First-principles data

* Ga₂TaAsO₈ [Cmmm]: HISS unit cell volume 239.3 Å³, number of formula units Z 2, volume per atom 9.971 Å³
* NaNCO [Cmcm]: r2SCAN unit cell volume (16 atoms) 226.5 Å³, volume per atom 14.16 Å³
* hexagonal lanthanum(III) bromide: PET-MAD-S 1.6 (machine-learned potential) unit cell volume 252.4 Å³, number of atoms in the cell 8
* Rb₂BaHg₂Se₄ [C2/m]: r2SCAN+rVV10 unit cell volume (18 atoms) 587.9 Å³, volume per atom 32.66 Å³
* lead zirconium oxide [Pbam]: r2SCAN unit cell volume (40 atoms) 575.2 Å³
* Cs₃RbAu₇Sn₂ [R3m]: PBEsol unit cell volume (hexagonal axes, Z = 3) 1186 Å³
* tungsten(VI) oxytetrabromide [P1]: r2SCAN+rVV10 unit cell volume 156.9 Å³, number of atoms in the cell 6, volume per atom 26.16 Å³
* Ta₂W₂Mo [I4mm]: r2SCAN unit cell volume (10 atoms) 165.5 Å³
* K₃Cr₂HfSe₆ [C2/m]: r2SCAN+rVV10 unit cell volume (24 atoms) 587.0 Å³
* Li₄NI [P4/nmm]: r2SCAN+D3(BJ) unit cell volume 249.9 Å³, number of formula units Z 2
* Y5Ir2O12 [C2/m]: r2SCAN unit cell volume (38 atoms) 503.1 Å³
* TiZr2Ag [Cmmm]: PET-MAD-S 1.6 (machine-learned potential) unit cell volume 162.9 Å³, number of formula units Z 2